Q: What does GGA-PBEsol give for MoTi₂N₃ in I4/mmm?
A: The unit cell volume (12 atoms) is 113.8 Å³.

Task: estimate the r²SCAN result for Li₂Pt in P6/mmm.
Answer: unit cell volume 39.96 Å³ and number of formula units Z 1

Task: estimate the r²SCAN+D3(BJ) result for SnS₂ in R-3m.
Answer: unit cell volume (hexagonal axes, Z = 9) 621.6 Å³ and volume per atom 23.02 Å³

Task: estimate the r²SCAN result for PbPdSe in P213.
Answer: unit cell volume 268.6 Å³ and number of atoms in the cell 12

Task: estimate the GGA-PBEsol result for SrZnAsH in P3m1.
Answer: unit cell volume (Z = 1) 71.55 Å³

Q: What does r²SCAN give for LiMnSi₂O₆ in C2/c?
A: The unit cell volume (Z = 4) is 411.2 Å³ and the volume per atom is 10.28 Å³.

Task: estimate the r²SCAN result for SrNi₂Ge₂ in I4/mmm.
Answer: unit cell volume 178.1 Å³, number of formula units Z 2 and volume per atom 17.81 Å³

Q: What does r²SCAN give for MgSnP₂ in R3m?
A: The unit cell volume (hexagonal axes) is 300.6 Å³ and the number of formula units Z is 3.

Task: estimate the r²SCAN+rVV10 result for Sr₄CaCl₁₀ in I4/m.
Answer: unit cell volume (30 atoms) 819.6 Å³ and volume per atom 27.32 Å³

Task: estimate the GGA-PBEsol result for Heusler TiCo₂Ge.
Answer: unit cell volume 191.6 Å³, number of atoms in the cell 16 and volume per atom 11.98 Å³

Q: What does GGA-PBEsol give for B₂NSb in P3m1?
A: The unit cell volume (Z = 1) is 46.82 Å³.

Q: What does r²SCAN+rVV10 give for Rb₂CeP₂S₇ in C2?
A: The unit cell volume (Z = 4) is 1335 Å³.

Q: What does r²SCAN give for TiNbSi in I4/mmm?
A: The unit cell volume is 189.4 Å³ and the number of atoms in the cell is 12.

Q: What does EAM (force field) give for MgTi3Fe8 in R3m?
A: The unit cell volume (hexagonal axes, Z = 3) is 491.6 Å³.

Task: estimate the r²SCAN result for Pt₆CoPdSi₈ in Pm.
Answer: unit cell volume (Z = 1) 233.0 Å³ and volume per atom 14.56 Å³

Q: What does GGA-PBE give for Sc₂PBr in P4/mmm?
A: The unit cell volume is 75.61 Å³ and the number of atoms in the cell is 4.

Task: estimate the SCAN result for Li2SiF6 in P-31m.
Answer: unit cell volume (Z = 1) 79.88 Å³ and volume per atom 8.875 Å³

Task: estimate the r²SCAN+rVV10 result for NaLi₂IBr₂ in Cmc2₁.
Answer: unit cell volume 698.6 Å³ and number of atoms in the cell 24

Task: estimate the r²SCAN+rVV10 result for hexagonal BaH₂.
Answer: unit cell volume (6 atoms) 100.1 Å³

Task: estimate the LAK result for HfN in P63/mmc.
Answer: unit cell volume (4 atoms) 47.13 Å³ and volume per atom 11.78 Å³

Q: What does r²SCAN give for Ag2Cu7 in Immm?
A: The unit cell volume (Z = 2) is 230.8 Å³.

Task: estimate the rev-vdW-DF2 result for NdS3 in Cmcm.
Answer: unit cell volume 326.6 Å³, number of formula units Z 4 and volume per atom 20.41 Å³

Task: estimate the GGA-PBEsol result for InGaAl3As5 in R3m.
Answer: unit cell volume (hexagonal axes) 714.7 Å³ and number of formula units Z 3

Q: What does rev-vdW-DF2 give for SCl4 in P3m1?
A: The unit cell volume (Z = 1) is 192.5 Å³ and the volume per atom is 38.51 Å³.